Calculated properties

Within r2SCAN, Ca$_{5}$Pd$_{4}$In (No. 123) is found to have a bare conduction-electron plasma energy E$_{p}$ of 4.93 eV, a minimum Drude plasma frequency over polarization directions of 4.79 eV, a position of the lowest plasmon resonance of 9.79 eV, a −ε′/ε″ (633 nm) of 1.3, a solar absorptivity of the opaque material of 30 % and a luminous transmittance of a 10 nm thick film of 47 %.